Within MACE-MPA-0 (machine-learned potential), RbTiOSe (Pmm2) is found to have a volume of the conventional unit cell of 106.1 Å³, a number of formula units Z of 1 and a volume per atom of 26.52 Å³.
Within SevenNet-l3i5+D3(BJ) (machine-learned potential), BiAsSb2S2Te4 (Cm) is found to have a cell volume (Z = 2) of 580.1 Å³.